Calculated properties

LAK gives Sn2TeSe (P4/mmm) (remark: doubtful: it includes the strain energy of another functional's geometry) a ΔE_mix vs. Fm-3m SnTe and Fm-3m SnSe of 28.13 meV atom⁻¹.